Calculated properties

With MS-B86bl, we obtain for TiRhCuAl (F-43m) a volume of the unit cell of 222.7 Å³ and a number of formula units Z of 4. Calculations on In2AlGaNAs3 (Aem2) with PET-OMat-S (machine-learned potential) yield a conventional cell volume of 721.8 Å³, a number of atoms in the cell of 32 and a volume per atom of 22.56 Å³. Calculations on Ca2SrAs2 (P-3m1, #164) with optB88-vdW yield a unit cell volume of 152.5 Å³ and a number of formula units Z of 1. With PET-OMat-S (machine-learned potential), we obtain for Al3GaN4 (P-43m) a unit cell volume (8 atoms) of 87.39 Å³. Calculations on Pb2GaNbO6 (P4/mmm) with r2SCAN+rVV10 yield a unit cell volume (10 atoms) of 125.1 Å³ and a volume per atom of 12.51 Å³. With DFT (PBEsol), we obtain for SrPo (Fm-3m) a unit cell volume of 308.7 Å³ and a number of formula units Z of 4. With DFT (PBEsol), we obtain for BaPbCa2Te4 (P4/mmm) a unit cell volume of 279.0 Å³, a number of atoms in the cell of 8 and a volume per atom of 34.88 Å³. With WC, we obtain for GaRuAl (Cmcm, #63) a unit cell volume of 167.5 Å³ and a number of atoms in the cell of 12. With HSE06 hybrid DFT, we obtain for niobium trialuminide (P4/mmm, #123) a unit cell volume of 66.56 Å³ and a number of atoms in the cell of 4. Calculations on bcc indium metal with optB86b-vdW yield a cell volume of 53.61 Å³, a number of atoms in the cell of 2 and a volume per atom of 26.80 Å³. Calculations on Li2KAs (Pmmn, #59) with HSE06 hybrid DFT yield a volume of the unit cell (8 atoms) of 186.0 Å³ and a volume per atom of 23.25 Å³. Calculations on GePtO4 (Cmmm, #65) with r2SCAN meta-GGA yield a volume of the conventional unit cell (Z = 2) of 122.2 Å³ and a volume per atom of 10.19 Å³.